rVV10 run on Ag2Nb(S2)(P2S6) (space group Pnma, #62) finished: unit cell volume (Z = 8) = 2263 Å³
SOGGA run on RuNi2Al2Ge (space group I4/mmm, #139) finished: unit cell volume = 293.7 Å³, number of atoms in the cell = 24, volume per atom = 12.24 Å³
LAK run on Ba2Pd (space group I4/mmm) finished: unit cell volume = 261.2 Å³, number of formula units Z = 2
GFN1-xTB (tight binding) run on In5Ga2PAs6 (space group R3m, #160) finished: unit cell volume (hexagonal axes) = 1096 Å³, number of formula units Z = 3
PET-MAD-S 1.6 (machine-learned potential) run on WSiO4 (space group Pnc2, #30) finished: unit cell volume = 110.8 Å³, number of atoms in the cell = 12, volume per atom = 9.232 Å³
PET-OMat-S (machine-learned potential) run on B2 cobalt monoaluminide (space group Pm-3m, #221) finished: unit cell volume (Z = 1) = 23.18 Å³
HSE06 run on CdAsP (space group I212121, #24) finished: unit cell volume = 286.9 Å³, number of formula units Z = 4
RPBE run on gold finished: unit cell volume (4 atoms) = 75.14 Å³
PBEsol run on Ta5Cu (space group C2/m) finished: unit cell volume (Z = 2) = 201.3 Å³
PBEsol run on Fe2PtAl3 (space group P4/mmm, #123) finished: unit cell volume = 73.80 Å³, number of formula units Z = 1, volume per atom = 12.30 Å³
vdW-DF3-opt1 run on TaCr2 (space group P63/mmc, #194) finished: unit cell volume (12 atoms) = 162.1 Å³
HSE06 run on BaPtSn3 (space group I4mm, #107) finished: unit cell volume (10 atoms) = 269.1 Å³
r2SCAN+rVV10 run on Rb2Tl2In (space group I4/mmm, #139) finished: unit cell volume = 787.0 Å³, number of formula units Z = 4
SevenNet-l3i5 (machine-learned potential) run on ZrCd2Al (space group Fm-3m, #225) finished: unit cell volume = 328.4 Å³, number of formula units Z = 4
BEEF-vdW run on Cu2HgSiSe4 (space group I-42m, #121) finished: unit cell volume = 383.1 Å³, number of formula units Z = 2
r2SCAN run on Sr2CaSn6N6 (space group R-3) finished: unit cell volume (hexagonal axes, Z = 3) = 866.7 Å³